Computed values

When Mg2HgZnSe4 in I-42m is calculated with r²SCAN+rVV10, the constant-volume heat capacity at 50 K is 72.0 J/(mol K), the constant-volume heat capacity at 100 K is 128.8 J/(mol K), the constant-volume heat capacity at 200 K is 174.4 J/(mol K), the constant-volume heat capacity at 298 K is 187.2 J/(mol K), the constant-volume heat capacity at 600 K is 196.0 J/(mol K) and the constant-volume heat capacity at 1000 K is 198.4 J/(mol K).